First-principles data

[r2SCAN+U+rVV10] Sr2MnO3Br [P4/nmm]: spin polarisation of current = 100 %
[r2SCAN+U] strontium cobalt ruthenium oxide Sr6Co2RuO12 [C2/m]: spin polarisation of current = 100 %
[r2SCAN+U+rVV10] cesium rubidium nickel bromide Cs2RbNiBr6 [P-3m1]: spin polarisation of current = 100 %
[DFT-r2SCAN] potassium copper cadmium fluoride K2Cu3CdF12 [R-3m]: spin polarisation of current = -62 %